First-principles data

Formula, Method, Result
Cr3+-doped Cs2NaGaF6 compressed to 7 GPa, our DFT code and PySCF (periodic CASCI), ²E level 1.930 eV; ⁴T2 absorption 1.927 eV; emission energy 1.503 eV
Cs2LiInF6:Cr³⁺ at 4 GPa, "embedded-cluster CASCI(3,5) on r2SCAN orbitals", ²E level 1.947 eV; Stokes shift of ⁴T2 0.377 eV; emission energy 1.392 eV
Rb2NaGaF6:Cr³⁺, our DFT code and PySCF (periodic CASCI), ²E level 1.954 eV; ⁴T2 absorption 1.824 eV; emission energy 1.412 eV
Rb2NaScF6 doped with trivalent chromium, VASP and PySCF (embedded CASSCF), ²E level 2.444 eV; ⁴T2 absorption 1.742 eV; emission energy 1.416 eV